r²SCAN+rVV10 predicts that Fm-3m NaI(110) on Pmn21 Cu3PSe4(010), fit 2 has a work of separation (WoS) of 0.388 J m-2, a d_min (film–substrate) of 2.71 angstrom and an interface dipole of -0.643 eV.

r²SCAN+rVV10 predicts that P21/c HfO2(10-1) on P4/mmm K2PtCl4(111) has a work of separation (WoS) of 0.573 J m-2, a d_min (film–substrate) of 2.49 angstrom and an interface dipole of 0.986 eV.

r²SCAN+rVV10 predicts that BaCu4S3(011) grown on CaIn2P2(10-10) has a work of separation (WoS) of 0.65 J m-2, a d_min (film–substrate) of 2.27 angstrom and an interface dipole of 1.12 eV.

r²SCAN+rVV10 predicts that AlInAs2(001) [zincblende (100)] grown on PbS(100) has a work of separation (WoS) of 0.763 J m-2, a d_min (film–substrate) of 2.77 angstrom and an interface dipole of 0.480 eV.

r²SCAN+rVV10 gives R3m MoS2(0001) on R-3 CaPtF6(01-12) a work of separation (WoS) of 0.23 J m-2, a d_min (film–substrate) of 2.82 angstrom and an interface dipole of -0.13 eV.

r²SCAN+rVV10 predicts that P63/mmc MoSe2(0001) on P-3m1 ZrSe2(0001) has a work of separation (WoS) of 0.290 J m-2, a d_min (film–substrate) of 3.42 angstrom and an interface dipole of -0.148 eV.

r²SCAN+rVV10 predicts that Ta2Te3(20-1) grown on Ni2B(110) has a work of separation (WoS) of 1.65 J m-2, a d_min (film–substrate) of 2.40 angstrom and a contact potential difference Φ(Ta2Te3) − Φ(Ni2B) of 0.09 eV.

r²SCAN+rVV10 gives TiN(100) grown on GaSb(110), coincidence cell 2 (remark: this method failed a lab check: work of separation) a work of separation (WoS) of 0.786 J m-2.

r²SCAN+rVV10 gives NdZn(100) grown on SrTa2O6(001) (remark: this method failed a lab check: work of separation) a work of separation (WoS) of 1.77 J m-2.

r²SCAN+rVV10 gives TiB2(0001) grown on Cu3Al(100) a work of separation (WoS) of 4.31 J m-2, a d_min (film–substrate) of 2.49 angstrom and a contact potential difference Φ(TiB2) − Φ(Cu3Al) of -0.03 eV.

r²SCAN+rVV10 predicts that AlB2-type YSi2(10-10) grown on ScF3(100) (remark: this method failed a lab check: work of separation) has a work of separation (WoS) of 0.56 J m-2.

r²SCAN+rVV10 predicts that In(101) grown on CuScO2(10-10) (remark: this method failed a lab check: work of separation) has a work of separation (WoS) of 0.636 J m-2.

r²SCAN+rVV10 predicts that MgI2(0001) grown on CaMg2As2(0001) has a work of separation (WoS) of 0.269 J m-2, a d_min (film–substrate) of 3.15 angstrom and an interface dipole of -0.784 eV.

r²SCAN+rVV10 predicts that HfRu(110) grown on RbLaS2(10-14) (remark: this method failed a lab check: work of separation) has a work of separation (WoS) of 1.46 J m-2.

r²SCAN+rVV10 gives AgIn5Se8(001) grown on orthorhombic SrZrO3(010) a work of separation (WoS) of 0.607 J m-2, a d_min (film–substrate) of 2.23 angstrom and an interface dipole of -0.248 eV.

r²SCAN+rVV10 predicts that Ar(110) grown on BeS(110) has a work of separation (WoS) of 0.0852 J m-2, a d_min (film–substrate) of 3.47 angstrom and an interface dipole of -0.146 eV.

r²SCAN+rVV10 predicts that Pm-3m FeCo(110) on Fddd Ag2SO4(011) (remark: this method failed a lab check: work of separation) has a work of separation (WoS) of 1.74 J m-2.

r²SCAN+rVV10 gives Zr2InN(0001) grown on ScVO4(101) (remark: this method failed a lab check: work of separation) a work of separation (WoS) of 4.43 J m-2.

r²SCAN+rVV10 predicts that cubic ZnS(100) grown on LiCl(100) has a work of separation (WoS) of 0.303 J m-2, a d_min (film–substrate) of 2.49 angstrom and an interface dipole of 1.17 eV.

r²SCAN+rVV10 predicts that Fm-3m TiN(100) on C2/c BiO2(11-1) (remark: this method failed a lab check: work of separation) has a work of separation (WoS) of 2.37 J m-2.

r²SCAN+rVV10 gives P63mc PbI2(0001) [4H polytype] on R-3m RbSmS2(10-14) a work of separation (WoS) of 0.227 J m-2, a d_min (film–substrate) of 3.53 angstrom and an interface dipole of -0.000356 eV.

r²SCAN+rVV10 gives AlGaAs2(112) [zincblende (110)] grown on Ga2AsP(112) [zincblende (110)], coincidence cell 3 an interfacial separation energy per unit area of 1.88 J m-2, a closest approach of atoms across the junction of 2.37 angstrom and an interface dipole of -0.06 eV.

r²SCAN+rVV10 gives InGaN2(010) [wurtzite (10-10)] grown on AlGaN2(100) [wurtzite (11-20)] a work of separation (WoS) of 2.03 J m-2, a d_min (film–substrate) of 1.56 angstrom and an interface dipole of 0.268 eV.

r²SCAN+rVV10 gives Ti2AlC(0001) grown on CuGaSe2(110) (remark: this method failed a lab check: work of separation) a work of separation (WoS) of 2.96 J m-2.